Calculated properties

CsTlNpSe3 (P21/m) by r²SCAN+rVV10 → electron density-of-states effective mass 12 m_e, 300 K effective density of conduction-band states NC 1.1e+21 cm⁻³, energy of the next same-spin conduction band above the lowest conduction band 0.00 eV, effective mass (holes) 2.5 m_e, hole density-of-states effective mass 1.7 m_e, Nv at 300 K 5.6e+19 cm⁻³
Rb6O(PO4)Cl (F-43m) by r2SCAN meta-GGA → electron density-of-states effective mass 0.47 m_e, 300 K effective density of conduction-band states NC 8.1e+18 cm⁻³, CB1–CB2 separation 1.63 eV, effective mass (holes) 24 m_e, hole density-of-states effective mass 37 m_e, Nv at 300 K 5.7e+21 cm⁻³
Na2AgBi (Cmcm) by r²SCAN+rVV10 → electron density-of-states effective mass 0.34 m_e, 300 K effective density of conduction-band states NC 4.9e+18 cm⁻³, CB1–CB2 separation 0.12 eV, effective mass (holes) 0.49 m_e, hole density-of-states effective mass 0.55 m_e, Nv at 300 K 1e+19 cm⁻³
BaInF5 (Immm) by r2SCAN meta-GGA → electron density-of-states effective mass 0.62 m_e, 300 K effective density of conduction-band states NC 1.2e+19 cm⁻³, CB1–CB2 separation 2.91 eV, effective mass (holes) 1.5 m_e, hole density-of-states effective mass 5.7 m_e, Nv at 300 K 3.4e+20 cm⁻³
C10H14 (P21/c) by r²SCAN+rVV10 → electron density-of-states effective mass 5.4 m_e, 300 K effective density of conduction-band states NC 3.1e+20 cm⁻³, CB1–CB2 separation 0.00 eV, effective mass (holes) 3.1 m_e, hole density-of-states effective mass 5.8 m_e, Nv at 300 K 3.5e+20 cm⁻³
C10H22N4O10 (C2) by r²SCAN+rVV10 → electron density-of-states effective mass 7.9 m_e, 300 K effective density of conduction-band states NC 5.6e+20 cm⁻³, CB1–CB2 separation 1.13 eV, effective mass (holes) 14 m_e, hole density-of-states effective mass 12 m_e, Nv at 300 K 1.1e+21 cm⁻³
La11Y5O24 (C2) by r2SCAN meta-GGA → electron density-of-states effective mass 0.66 m_e, 300 K effective density of conduction-band states NC 1.4e+19 cm⁻³, CB1–CB2 separation 0.68 eV, effective mass (holes) 2.3 m_e, hole density-of-states effective mass 1.9 m_e, Nv at 300 K 6.3e+19 cm⁻³
GeSi7 (P-43m) by r2SCAN meta-GGA → electron density-of-states effective mass 0.35 m_e, 300 K effective density of conduction-band states NC 5.2e+18 cm⁻³, CB1–CB2 separation 0.29 eV, effective mass (holes) 0.31 m_e, hole density-of-states effective mass 1.1 m_e, Nv at 300 K 3.1e+19 cm⁻³
Dion–Jacobson layered perovskite RbLaNb2O7 (P4/mmm) by r2SCAN meta-GGA → electron density-of-states effective mass 1.4 m_e, 300 K effective density of conduction-band states NC 4.4e+19 cm⁻³, CB1–CB2 separation 0.03 eV, effective mass (holes) 3.0 m_e, hole density-of-states effective mass 6.2 m_e, Nv at 300 K 3.8e+20 cm⁻³
Na3LaCe2Se6 (C2/m) by r²SCAN+rVV10 → electron density-of-states effective mass 7.4 m_e, 300 K effective density of conduction-band states NC 5e+20 cm⁻³, energy of the next same-spin conduction band above the lowest conduction band 0.00 eV, hole density-of-states effective mass 33 m_e, Nv at 300 K 4.8e+21 cm⁻³, splitting between the top valence band and the next same-spin band 1.52 eV
Rb2TeI4Br2 (C2/m) by r²SCAN+rVV10 → electron density-of-states effective mass 0.49 m_e, 300 K effective density of conduction-band states NC 8.6e+18 cm⁻³, CB1–CB2 separation 0.90 eV, effective mass (holes) 1.6 m_e, hole density-of-states effective mass 4.5 m_e, Nv at 300 K 2.4e+20 cm⁻³
Gd3InO6 (Cmc21) by r2SCAN meta-GGA → electron density-of-states effective mass 0.49 m_e, 300 K effective density of conduction-band states NC 8.7e+18 cm⁻³, energy of the next same-spin conduction band above the lowest conduction band 1.49 eV, effective mass (holes) 2.8 m_e, hole density-of-states effective mass 3.1 m_e, Nv at 300 K 1.4e+20 cm⁻³
K2AgVSe4 (Fddd) by r²SCAN+rVV10 → electron density-of-states effective mass 5.7 m_e, 300 K effective density of conduction-band states NC 3.4e+20 cm⁻³, CB1–CB2 separation 0.00 eV, effective mass (holes) 1.1 m_e, hole density-of-states effective mass 1.8 m_e, Nv at 300 K 6.1e+19 cm⁻³
C5H5Cl2CuNO (P21/c) by r²SCAN+rVV10 → electron density-of-states effective mass 13 m_e, 300 K effective density of conduction-band states NC 1.2e+21 cm⁻³, energy of the next same-spin conduction band above the lowest conduction band 0.00 eV, effective mass (holes) 33 m_e, hole density-of-states effective mass 15 m_e, Nv at 300 K 1.5e+21 cm⁻³
Na2SrThS4 (P2/m) by r²SCAN+rVV10 → electron density-of-states effective mass 1.0 m_e, 300 K effective density of conduction-band states NC 2.5e+19 cm⁻³, CB1–CB2 separation 0.88 eV, effective mass (holes) 1.9 m_e, hole density-of-states effective mass 5.7 m_e, Nv at 300 K 3.4e+20 cm⁻³
Fr2BiInI6 (Fm-3m) by r²SCAN+rVV10 → electron density-of-states effective mass 0.75 m_e, 300 K effective density of conduction-band states NC 1.6e+19 cm⁻³, CB1–CB2 separation 0.00 eV, effective mass (holes) 0.036 m_e, hole density-of-states effective mass 0.030 m_e, Nv at 300 K 1.3e+17 cm⁻³
Ba5Bi3F (I4/mcm) by r²SCAN+rVV10 → electron density-of-states effective mass 0.50 m_e, 300 K effective density of conduction-band states NC 8.8e+18 cm⁻³, CB1–CB2 separation 0.06 eV, effective mass (holes) 0.53 m_e, hole density-of-states effective mass 0.99 m_e, Nv at 300 K 2.5e+19 cm⁻³
Rb7H5Se (Cmcm) by r²SCAN+rVV10 → electron density-of-states effective mass 1.9 m_e, 300 K effective density of conduction-band states NC 6.5e+19 cm⁻³, CB1–CB2 separation 0.00 eV, effective mass (holes) 2.1 m_e, hole density-of-states effective mass 5.5 m_e, Nv at 300 K 3.2e+20 cm⁻³
Sr10(AsO4)6S (P-3) by r2SCAN meta-GGA → electron density-of-states effective mass 0.46 m_e, 300 K effective density of conduction-band states NC 7.8e+18 cm⁻³, CB1–CB2 separation 1.26 eV, effective mass (holes) 28 m_e, hole density-of-states effective mass 19 m_e, Nv at 300 K 2.1e+21 cm⁻³
C12H18Au2CuN6 (P21) by r²SCAN+rVV10 → electron density-of-states effective mass 19 m_e, 300 K effective density of conduction-band states NC 2e+21 cm⁻³, energy of the next same-spin conduction band above the lowest conduction band 1.29 eV, hole density-of-states effective mass 19 m_e, Nv at 300 K 2e+21 cm⁻³, splitting between the top valence band and the next same-spin band 0.02 eV
Tl3B3Se10 (P-1) by r2SCAN meta-GGA → electron density-of-states effective mass 1.7 m_e, 300 K effective density of conduction-band states NC 5.6e+19 cm⁻³, CB1–CB2 separation 0.00 eV, effective mass (holes) 1.9 m_e, hole density-of-states effective mass 3.1 m_e, Nv at 300 K 1.4e+20 cm⁻³
Tl5I3Br2 (C2/m) by r²SCAN+rVV10 → electron density-of-states effective mass 0.56 m_e, 300 K effective density of conduction-band states NC 1.1e+19 cm⁻³, CB1–CB2 separation 0.88 eV, effective mass (holes) 0.43 m_e, hole density-of-states effective mass 0.77 m_e, Nv at 300 K 1.7e+19 cm⁻³
TbErW2N6 (C2/c) by r2SCAN meta-GGA → electron density-of-states effective mass 2.7 m_e, 300 K effective density of conduction-band states NC 1.1e+20 cm⁻³, CB1–CB2 separation 0.00 eV, effective mass (holes) 0.97 m_e, hole density-of-states effective mass 1.2 m_e, Nv at 300 K 3.4e+19 cm⁻³
KAg2RhCl6 (R-3) by r²SCAN+rVV10 → electron density-of-states effective mass 15 m_e, 300 K effective density of conduction-band states NC 1.5e+21 cm⁻³, CB1–CB2 separation 0.00 eV, effective mass (holes) 4.2 m_e, hole density-of-states effective mass 12 m_e, Nv at 300 K 1.1e+21 cm⁻³